Calculated properties

Fm-3m Pb(100)/Pnma SrCO3(101) interface; r2SCAN+rVV10 (remark: this method failed a lab check: work of separation); work of separation 0.283 J/m²
Pnma YCuS2(100) on I4/mcm BaTe2(101); r2SCAN+rVV10; work of separation 0.726 J/m²; shortest distance across 2.99 Å; interface dipole 1.01 eV
Cc Ga2S3(010)/Fm-3m SnTe(100) interface; r2SCAN+rVV10; work of separation 0.23 J/m²; shortest distance across 2.60 Å; interface dipole 1.31 eV
Fm-3m Pd(110) on F-43m GaN(110); r2SCAN+rVV10 (remark: this method failed a lab check: work of separation); work of separation 2.22 J/m²
RuAl(110)–MoO3(100) (molybdite structure) interface; r2SCAN+rVV10 (remark: this method failed its lab check); work of separation 1.17 J/m²; work of adhesion (at most twice the metal's surface energy) 1.17 J/m²; contact angle 124 degrees
F-43m BN(110)/C2/m SrBi2O4(100) interface; r2SCAN+rVV10; work of separation 0.65 J/m²; shortest distance across 1.54 Å; interface dipole 2.29 eV
Sn(100)–MgO(001) (rock salt structure) interface; r2SCAN+rVV10 (remark: this method failed a lab check: a work of adhesion's change between two substrates); work of separation 0.45 J/m²; work of adhesion (at most twice the metal's surface energy) 0.45 J/m²; contact angle 104 degrees; vs lab value: Sn on MgO: work of adhesion 0.121 J/m² (single crystal, (100) face, 873 K, liquid metal, from contact angle)
R-3m AgInO2(01-12)/F-43m BP(110) interface; r2SCAN+rVV10; work of separation 1.73 J/m²; shortest distance across 1.49 Å; interface dipole -0.81 eV
R-3m Sr2NI(10-14)/P2_1/m In6S7(001) interface; r2SCAN+rVV10; work of separation 0.89 J/m²; shortest distance across 2.30 Å; interface dipole -2.88 eV
P-6m2 WC(11-20)/P4_2/mnm TaO2(100) interface; r2SCAN+rVV10; work of separation 5.42 J/m²; shortest distance across 2.13 Å; contact potential 0.386 eV
P-3m1 Mg3Nb6O11(11-20)/F-43m CdSe(110) interface; r2SCAN+rVV10; work of separation 1.38 J/m²; shortest distance across 2.11 Å; interface dipole -0.487 eV
I-42d CdSiAs2(110)/Fm-3m YN(100) interface; r2SCAN+rVV10; work of separation 0.87 J/m²; shortest distance across 1.74 Å; interface dipole 1.98 eV
Pnma NiGe(001)/Fm-3m YH2(110) interface; r2SCAN+rVV10; work of separation 1.67 J/m²; shortest distance across 1.84 Å; contact potential 2.77 eV
In(101)–LaScO3(100) (orthorhombic perovskite structure) interface; r2SCAN+rVV10 (remark: this method failed a lab check: a work of adhesion's change between two substrates); work of separation 0.830 J/m²; work of adhesion (at most twice the metal's surface energy) 0.833 J/m²; contact angle 52.2 degrees
Immm Nb3B4(001) on F-43m BP(110); r2SCAN+rVV10 (remark: this method failed a lab check: work of separation); work of separation 3.49 J/m²
R-3c Al2O3(01-12) on Fm-3m PbTe(110), fit 3; r2SCAN+rVV10; work of separation 0.594 J/m²; shortest distance across 2.57 Å; interface dipole 0.244 eV